DFT results

formula & space group & method & result & expt. \\
\hline
BeCdSi2Bi4 & I-4 & r²SCAN & minimum optical phonon frequency ω_min at the Γ point (imaginary modes negative) 36.27 cm^-1 & - \\
TaCs2I4Cl2 & C2/m & r²SCAN+rVV10 shifted to the HSE06 gap & theoretical absorption onset energy minus bandgap 0.12 eV; direct absorption edge (α = 10 μm⁻¹) 2.53 eV; α at 589 nm (direct transitions only) 0.065 per μm; theoretical maximum power conversion efficiency of a 0.5 μm thick solar cell from direct absorption 11.9 % & - \\
MgY2S4 & Cmc2_1 & r²SCAN & Kurtz–Perry effective second-harmonic generation coefficient d_KP 4.14 pm/V; d_max for E(2ω) ∥ E(ω) 7.32 pm/V; Miller's delta 0.034 pm/V & - \\
NpCuO4 & P2_1/c & r²SCAN & energy above hull (E_hull) 0.0 meV/atom; cohesive energy per atom 5.51 eV atom⁻¹; mass per unit volume 7.85 g/cc; formation energy per atom including spin-orbit coupling -2.283 eV atom⁻¹ & - \\
Co2Ca2CSi & C2/m & PBEsol+DMFT & largest persistent d-electron local moment in the paramagnet 0.056 μB; highest instantaneous on-site magnetic moment of the d electrons 1.365 μB; mass enhancement m*/m 1.204 & - \\
MnFeAlB2 & Amm2 & r²SCAN & ħω_p 2.47 eV; rms Fermi velocity ⟨v_F²⟩^(1/2) 3.00 ×10⁵ m/s; ρ·λ 25.7 ×10⁻¹⁶ Ω m²; minimum unscreened plasma frequency 2.05 eV; maximum plasma frequency 2.80 eV; ρ_0λ along the best axis 20.3 ×10⁻¹⁶ Ω m² & - \\
NiLa3 & Cmcm & r²SCAN & electric field gradient V_zz at Ni 5.75 ×10²¹ V/m²; Ni quadrupolar coupling constant C_Q (absolute value) 22.5 MHz; maximum nickel nuclear quadrupole resonance (NQR) frequency 11.3 MHz & - \\
Al2CrS4 & Imma & r²SCAN & rigidity modulus 42.7 GPa; Young's modulus 111 GPa; transverse contraction ratio 0.30; mass per unit volume 3.05 g/cc; B 90.0 GPa; universal elastic anisotropy index 0.68 & Al2CrS4 (spinel, Fd-3m): density 3.18 g/cm³ (X-ray density) \\